First-principles data

We ran DFT-PBEsol on the (112̄0) surface of Y₂SSeH₂ (#164) (3.8 Å film) and found that its surface energy γ is 0.91 J m⁻².

We ran WC on Li₄HfS₄ (#121) and found that its directional harmonic mean hole mass ⟨1/m_h*⟩⁻¹ is 1.469 m_0, its polycrystalline shear modulus in the Voigt-Reuss-Hill approximation is 12.24 GPa, its E_VRH is 31.52 GPa, its elastic stiffness constant C11 is 58.72 GPa and its elastic stiffness constant C12 is 13.01 GPa.

We ran r2SCAN+rVV10 on SrY₂Se₄ (#62) and found that its EFG tensor eigenvalue V_zz for Sr is 0.42 ×10²¹ V/m², its asymmetry parameter of the electric field gradient at Sr is 0.54, its unsigned quadrupole coupling constant (QCC) of Sr is 3.11 MHz and its highest Sr NQR frequency is 0.506 MHz.

We ran DFT-r2SCAN on TiAu₄ (#71) and found that its interband imaginary permittivity ε″ at 0.5 eV is 37, its interband imaginary permittivity ε″ at 0.75 eV is 29, its interband imaginary permittivity ε″ at 1 eV is 29, its interband imaginary permittivity ε″ at 1.25 eV is 23, its interband imaginary permittivity ε″ at 1.5 eV is 23 and its interband imaginary permittivity ε″ at 2 eV is 23.